Within r²SCAN, orthorhombic CaNbO2N (space group Pmc2_1) is found to have a shear modulus of 85.2 GPa, a Young's modulus of 214 GPa, a Poisson ratio of 0.25, a density of 4.78 g/cm³, a hydrostatic bulk modulus of 142 GPa and a universal anisotropy index of 0.33.